[r²SCAN+rVV10] Sr5CaS6 in C2/m, at 600 K: frequency below which heat is carried in 100 nm grains (50%) = 70 cm-1, frequency below which heat is carried in 100 nm grains (90%) = 141 cm-1
[r²SCAN] Ca₆SnO₈ in Fm3̄m, #225, at 300 K: frequency below which heat is carried in 100 nm grains (50%) = 103 cm-1, frequency below which heat is carried in 100 nm grains (90%) = 269 cm-1
[r²SCAN+rVV10] ZnBeTe₂ in Cm, #8, at 300 K: frequency below which heat is carried in 100 nm grains (50%) = 64 cm-1, frequency below which heat is carried in 100 nm grains (90%) = 115 cm-1
[r²SCAN+U] Sr₄Mn₃O₁₀ in Cmce, #64, at 600 K: frequency below which heat is carried in 100 nm grains (50%) = 93 cm-1, frequency below which heat is carried in 100 nm grains (90%) = 557 cm-1
[r²SCAN+U] WO₂F in C2/c, #15, at 600 K: frequency below which heat is carried in 100 nm grains (50%) = 109 cm-1, frequency below which heat is carried in 100 nm grains (90%) = 370 cm-1
[r²SCAN] Ca3GaAs3 in Pnma, at 300 K: frequency below which heat is carried in 100 nm grains (50%) = 62 cm-1, frequency below which heat is carried in 100 nm grains (90%) = 140 cm-1
[r²SCAN+rVV10] BaSe₃ in P4̄2₁m, #113, at 300 K: frequency below which heat is carried in 100 nm grains (50%) = 43 cm-1, frequency below which heat is carried in 100 nm grains (90%) = 87 cm-1
[r²SCAN+rVV10] YCu2ScTe4 in P2/m, at 300 K: frequency below which heat is carried in 100 nm grains (50%) = 41 cm-1, frequency below which heat is carried in 100 nm grains (90%) = 115 cm-1
[r²SCAN] FeAl₂Se₃S in P1, #1, at 600 K: frequency below which heat is carried in 100 nm grains (50%) = 49 cm-1, frequency below which heat is carried in 100 nm grains (90%) = 107 cm-1
[r²SCAN] AuRhO₂ in P6₃/mmc, #194, at 600 K: frequency below which heat is carried in 100 nm grains (50%) = 156 cm-1, frequency below which heat is carried in 100 nm grains (90%) = 264 cm-1
[r²SCAN] BiPtAlO₆ in P3̄1c, #163, at 300 K: frequency below which heat is carried in 100 nm grains (50%) = 92 cm-1, frequency below which heat is carried in 100 nm grains (90%) = 204 cm-1
[r²SCAN+rVV10] AgCd2AlSe4 in I-42m, at 300 K: frequency below which heat is carried in 100 nm grains (50%) = 29 cm-1, frequency below which heat is carried in 100 nm grains (90%) = 86 cm-1
[r²SCAN] MoO₃ in Pna2₁, #33, at 300 K: frequency below which heat is carried in 100 nm grains (50%) = 112 cm-1, frequency below which heat is carried in 100 nm grains (90%) = 618 cm-1
[r²SCAN+rVV10] MgIn₄SnSe₈ in R3m, #160, at 300 K: frequency below which heat is carried in 100 nm grains (50%) = 29 cm-1, frequency below which heat is carried in 100 nm grains (90%) = 79 cm-1
[r²SCAN] LaTiSbO6 in P312, at 300 K: frequency below which heat is carried in 100 nm grains (50%) = 75 cm-1, frequency below which heat is carried in 100 nm grains (90%) = 268 cm-1
[r²SCAN+rVV10] brannerite-type MgV₂O₆ in C2/m, #12, at 300 K: frequency below which heat is carried in 100 nm grains (50%) = 119 cm-1, frequency below which heat is carried in 100 nm grains (90%) = 582 cm-1